B11 ZrAg [P4/nmm] / r²SCAN0 / volume of the unit cell (4 atoms): 79.76 Å³
Nb₃Mo₂WC₂N₄ [Cm] / r²SCAN+rVV10 / cell volume (Z = 2): 252.9 Å³
CaLaAl₂O₆ (calcium lanthanum aluminum oxide) [Fm3̄m] / GGA-PBE / cell volume V: 433.8 Å³ / number of formula units Z: 4 / volume per atom: 10.85 Å³
Sr₂CaPd₃Si₆ (strontium calcium palladium silicide) [C2/m] / HSE / volume of the conventional unit cell: 486.6 Å³ / number of formula units Z: 2
intermetallic EuYPt [Pnma] / PBE+U / unit cell volume: 333.8 Å³ / number of formula units Z: 4 / volume per atom: 27.82 Å³
Sn5Ge4Si [I-4] / HSE / unit cell volume: 568.3 Å³ / number of atoms in the cell: 20
TiSn₂SSe₅ [P3m1] / rVV10 / unit cell volume (Z = 1): 225.5 Å³
CsIF₂ [P6₃/mmc] / PET-MAD-S 1.6 (machine-learned potential) / unit cell volume (8 atoms): 265.2 Å³